Calculated properties

| Crystal | Symmetry | Theory | Remark | Result |
|---|---|---|---|---|
| TiMoPd | P4/nmm | GGA-PBEsol | - | cell volume V 90.68 Å³; number of formula units Z 2 |
| PbSrTi2O6 | Fm-3m | SevenNet-0 (machine-learned potential) | - | cell volume V 495.9 Å³; number of atoms in the cell 40; volume per atom 12.40 Å³ |
| spinel CdCr2O4 | Fd-3m | MS2 | - | cell volume V 636.7 Å³; number of formula units Z 8; volume per atom 11.37 Å³ |
| Fe4CoNi2 | Fmm2 | PET-OMat-S (machine-learned potential) | - | cell volume V (Z = 4) 317.4 Å³ |
| Mg2InNbO6 | R3 | r²SCAN | - | cell volume V (hexagonal axes, 30 atoms) 336.3 Å³ |
| Sr2CaRuO6 | Fm-3m | WC | not the ground state | cell volume V (Z = 4) 544.4 Å³; volume per atom 13.61 Å³ |
| δ-MoN | P63mc | PET-MAD-S 1.6 (machine-learned potential) | - | cell volume V (16 atoms) 161.0 Å³ |
| BaScP2 | Cmme | r²SCAN | - | cell volume V (Z = 8) 880.6 Å³; volume per atom 27.52 Å³ |
| TaPtAl | F-43m | DFT-LDA | - | cell volume V (12 atoms) 212.6 Å³; volume per atom 17.71 Å³ |
| BaCu2Te2 | Pnma | r²SCAN+rVV10 | - | cell volume V 506.8 Å³; number of formula units Z 4; volume per atom 25.34 Å³ |
| Ca3Cr2Si3O12 | Ia-3d | r²SCAN0 | - | cell volume V 1704 Å³; number of atoms in the cell 160; volume per atom 10.65 Å³ |
| V2OF5 | P1 | r²SCAN+rVV10 | - | cell volume V 191.0 Å³; number of atoms in the cell 16 |
| Nd2Ag2InSn | P3m1 | r²SCAN+rVV10 | - | cell volume V (Z = 1) 150.8 Å³; volume per atom 25.14 Å³ |
| anatase-type tin dioxide | - | r²SCAN | - | cell volume V (12 atoms) 163.1 Å³ |
| SrLaSi2 | Cmcm | r²SCAN | - | cell volume V 432.7 Å³; number of atoms in the cell 16; volume per atom 27.04 Å³ |
| Mg3Te2S | Cc | r²SCAN+rVV10 | - | cell volume V 702.2 Å³; number of atoms in the cell 24; volume per atom 29.26 Å³ |
| aluminum oxybromide | P2_1/c | r²SCAN+D4 | - | cell volume V (Z = 4) 254.9 Å³ |
| RbBeAs | P-6m2 | HSE | - | cell volume V 73.09 Å³; number of formula units Z 1 |
| LiPbSi | P6_3/mmc | AM05 | - | cell volume V 123.7 Å³; number of formula units Z 2 |
| Hf2TaNbGe2 | Immm | r²SCAN | - | cell volume V 218.8 Å³; number of atoms in the cell 12 |
| GeSi7 | P3m1 | GFN1-xTB (tight binding) | - | cell volume V 178.2 Å³; number of formula units Z 1 |
| L12 MnNi3 | - | GGA-PBEsol | - | cell volume V 43.23 Å³; number of atoms in the cell 4; volume per atom 10.81 Å³ |
| Cs3NaS2 | P-4m2 | GGA-PBEsol | - | cell volume V 233.6 Å³; number of formula units Z 1 |
| SrMg9Ga2 | I4_1/amd | r²SCAN | - | cell volume V 1118 Å³; number of atoms in the cell 48 |